First-principles data

LiPrO₂ in P2₁/c by DFT-r2SCAN => Fröhlich coupling constant for electrons 3.38, Eb of the large electron polaron 241.8 meV, Fröhlich hole–LO-phonon coupling constant α 3.73, hole Fröhlich polaron binding energy E_pol 268.4 meV, mean longitudinal optical phonon energy ħω_LO 68 meV, electronic dielectric constant used for the polaron calculation 4.13
Sc₃AlO₆ in R3̄ by DFT-r2SCAN => Fröhlich coupling constant for electrons 3.86, Eb of the large electron polaron 365.5 meV, Fröhlich hole–LO-phonon coupling constant α 3.63, hole Fröhlich polaron binding energy E_pol 342.3 meV, electronic dielectric constant used for the polaron calculation 4.01